Calculated properties

LaInAlGe₂ (P3m1) (keeping the SrInAlGe₂ lattice) was studied in r2SCAN (remark: doubtful), where its free-carrier plasma energy in the ab plane equals 4.452 eV.